First-principles data

r2SCAN+rVV10 gives a film of cubic HfO2 (111) on RbN3 (100) an interfacial work of separation of 0.71 J/m², a shortest film–substrate distance of 2.30 Å and an interface dipole potential step ΔV of 1.83 eV.